When orthorhombic BaO9Rb4Si3 (Ama2) is calculated with r²SCAN, the 2p-projected electron count per O site in the occupied bands is 5.3 and the occupied O 2p band centre relative to the VBM is -1.96 eV.
When monoclinic CrO6TiY (Cc) is calculated with r2SCAN+U, the 4d-projected electron count per Y site in the occupied bands is 1.0, the occupied Y 4d band centre relative to the VBM is -3.36 eV, the 3d-projected electron count per Cr site in the occupied bands is 3.8, the occupied Cr 3d band centre relative to the VBM is -4.02 eV, the 3d-projected electron count per Ti site in the occupied bands is 1.9 and the occupied Ti 3d band centre relative to the VBM is -3.47 eV.
We ran r²SCAN on Hf3NiIr2ZnAl2 (Amm2) and found that its 3d-projected electron count per Zn site in the occupied bands is 9.9, its E_F-referenced center of mass of the occupied Zn 3d partial DOS is -7.21 eV, its 3p-projected electron count per Al site in the occupied bands is 2.4 and its E_F-referenced center of mass of the occupied Al 3p partial DOS is -3.30 eV.
We ran r2SCAN+U on LuCoO3 perovskite (Pnma) and found that its 2p-projected electron count per O site in the occupied bands is 5.0 and its occupied O 2p band centre relative to the VBM is -2.79 eV.
We ran r²SCAN on MgPd5Ag2 (I4/mmm) and found that its 4d-projected electron count per Pd site in the occupied bands is 9.5, its E_F-referenced center of mass of the occupied Pd 4d partial DOS is -2.30 eV, its 4d-projected electron count per Ag site in the occupied bands is 9.8 and its E_F-referenced center of mass of the occupied Ag 4d partial DOS is -4.35 eV.
We ran r2SCAN+rVV10 on tetragonal Bi4Pt (I41/a) and found that its 5d-projected electron count per Pt site in the occupied bands is 9.0, its E_F-referenced center of mass of the occupied Pt 5d partial DOS is -3.62 eV, its 6s-projected electron count per Bi site in the occupied bands is 1.9, its E_F-referenced center of mass of the occupied Bi 6s partial DOS is -10.94 eV, its 6p-projected electron count per Bi site in the occupied bands is 3.0 and its E_F-referenced center of mass of the occupied Bi 6p partial DOS is -3.13 eV.
When hexagonal Al4La3Sn2 (P-62m) is calculated with r²SCAN, the 5d-projected electron count per La site in the occupied bands is 2.3, the E_F-referenced center of mass of the occupied La 5d partial DOS is -2.30 eV, the 4f-projected electron count per La site in the occupied bands is 0.2, the E_F-referenced center of mass of the occupied La 4f partial DOS is -1.60 eV, the 3p-projected electron count per Al site in the occupied bands is 2.0 and the E_F-referenced center of mass of the occupied Al 3p partial DOS is -3.18 eV.
When orthorhombic La4Sn8Zn (Pmm2) is calculated with r²SCAN, the 5d-projected electron count per La site in the occupied bands is 2.2, the E_F-referenced center of mass of the occupied La 5d partial DOS is -1.96 eV, the 4f-projected electron count per La site in the occupied bands is 0.1, the E_F-referenced center of mass of the occupied La 4f partial DOS is -1.35 eV, the 3d-projected electron count per Zn site in the occupied bands is 9.9 and the E_F-referenced center of mass of the occupied Zn 3d partial DOS is -7.94 eV.
We ran r²SCAN on YHf2Sn (Cmcm) and found that its 4d-projected electron count per Y site in the occupied bands is 1.9, its E_F-referenced center of mass of the occupied Y 4d partial DOS is -1.78 eV, its 5d-projected electron count per Hf site in the occupied bands is 3.0, its E_F-referenced center of mass of the occupied Hf 5d partial DOS is -1.61 eV, its 5s-projected electron count per Sn site in the occupied bands is 1.3 and its E_F-referenced center of mass of the occupied Sn 5s partial DOS is -7.62 eV.
We ran r2SCAN+rVV10 on monoclinic K3NdP2S8 (P21/c) and found that its 3p-projected electron count per K site in the occupied bands is 6.0, its occupied K 3p band centre relative to the VBM is -12.91 eV, its 5d-projected electron count per Nd site in the occupied bands is 1.8, its 3p-projected electron count per P site in the occupied bands is 2.8, its 3p-projected electron count per S site in the occupied bands is 4.7 and its occupied S 3p band centre relative to the VBM is -2.06 eV.
When tetragonal AgBa2Ge4Pt3 (P-4m2) is calculated with r²SCAN, the 5p-projected electron count per Ba site in the occupied bands is 6.0, the E_F-referenced center of mass of the occupied Ba 5p partial DOS is -13.12 eV, the 5d-projected electron count per Pt site in the occupied bands is 9.0, the E_F-referenced center of mass of the occupied Pt 5d partial DOS is -3.42 eV, the 4d-projected electron count per Ag site in the occupied bands is 9.8 and the E_F-referenced center of mass of the occupied Ag 4d partial DOS is -5.28 eV.
We ran r²SCAN on TaNbWRu (F-43m) and found that its 4d-projected electron count per Ru site in the occupied bands is 7.2 and its E_F-referenced center of mass of the occupied Ru 4d partial DOS is -3.35 eV.